beta-barium orthotitanate was studied in PBE+D3, where its unit-cell volume (Z = 4) equals 494.8 Å³. NaLiSO [No. 156] was studied in PBEsol+D3, where its unit-cell volume (Z = 2) equals 127.2 Å³. In2LuAlSe5S [No. 1] was studied in PBEsol, where its unit-cell volume equals 237.1 Å³ and its number of formula units Z equals 1. Within r2SCAN, BaRhAl [Pnma] is found to have a unit-cell volume of 309.6 Å³ and a number of atoms in the cell of 12. ScSnO (scandium tin oxide) [No. 129] was studied in MACE-MPA-0 (machine-learned potential), where its unit-cell volume (6 atoms) equals 109.8 Å³. Within PBEsol, Ga2Al3As5 (gallium aluminum arsenide) [No. 8] is found to have a unit-cell volume of 456.8 Å³ and a number of formula units Z of 2. Within SevenNet-0 (machine-learned potential), the Mo-Pt-Ni compound MoPt2Ni2 [No. 12] (remark: doubtful: it relaxed to a cell whose proportions differ from the given one's by over 8%) is found to have a unit-cell volume (10 atoms) of 136.0 Å³ and a volume per atom of 13.60 Å³. the Ag-Ni-Ga-Al compound AgNiGaAl [No. 99] was studied in SevenNet-l3i5 (machine-learned potential), where its unit-cell volume (Z = 1) equals 58.83 Å³. Within MACE-MPA-0 (machine-learned potential), Ta6PdPt [Pm-3] is found to have a unit-cell volume of 136.5 Å³ and a number of formula units Z of 1. GeSc2Se2Te2 [Imm2] was studied in PET-OMat-S (machine-learned potential), where its unit-cell volume (14 atoms) equals 376.2 Å³. InAlPAs [No. 6] was studied in PBEsol, where its unit-cell volume equals 192.2 Å³ and its number of formula units Z equals 2. Ta2CN [No. 123] was studied in r2SCAN, where its unit-cell volume (4 atoms) equals 43.40 Å³.